Computed values

1. Tc$_{2}$TiW (Fm$\bar{3}$m): r2SCAN room-temperature resistivity 7.7 μΩ·cm
2. TlAuCl4 (C2/c): r2SCAN+rVV10 static k value 10.2
3. Li$_{8}$O$_{6}$Zr (R$\bar{3}$): r2SCAN crystal density 3.04 g cm⁻³, energy relative to competing phases -2 meV/atom, cohesive energy (E$_{coh}$) 4.74 eV/atom [observed: density = 2.99 g/cm³]
4. Bi$_{2}$CuI$_{3}$O$_{2}$ (P4/nmm), gap: HSE06, wavelength: 589, thickness: 500: an independent-particle absorption spectrum (r2SCAN+rVV10, shifted to HSE06's gap) calculated absorption onset relative to the band gap 1.36 eV, spread in the absorption edge across light polarizations 0.01 eV, absorption coefficient at 589 nm 0.57 per μm, theoretical maximum solar cell efficiency for a film 500 nm thick 10.3 %, refractive index at a wavelength of 589 nm 2.72, 589 nm birefringence 0.137
5. ScGaAlN3 (P3m1): LDA θ$_{D}$ from the mean sound velocity 867.5 K
6. NaBaFe4As4 (Cmmm): r2SCAN crystal density 5.50 g cm⁻³, energy relative to competing phases -13 meV/atom, cohesive energy (E$_{coh}$) 3.82 eV/atom, total DOS at the Fermi energy 0.44 per eV per atom
7. WAlC2 (P3m1): PBEsol ⟨ρλ⟩ (orientational average) 15.01 10⁻¹⁶ Ω m², basal-plane ρλ 16.78 10⁻¹⁶ Ω m², c-axis resistivity scaling figure of merit (ρ$_{0λ}$) 12.40 10⁻¹⁶ Ω m², Poisson's ratio (Voigt–Reuss–Hill average) 0.348, longitudinal wave velocity of the polycrystalline aggregate 5.953 km s⁻¹, polycrystalline transverse sound velocity 2.873 km s⁻¹
8. HfSiC2 (P3m1), +2% uniaxial strain along [1-100]: PBEsol min. optical phonon freq. at Γ (imag. as negative) 163.5 cm-1, Tr(κ$_{L}$)/3 at 300 K 39.26 W/(m K), lattice thermal conductivity κ$_{⊥}$ (normal to c) at 300 K 45.33 W/(m K), average κ$_{L}$ at 300 K (isotopically pure) 40.15 W/(m K)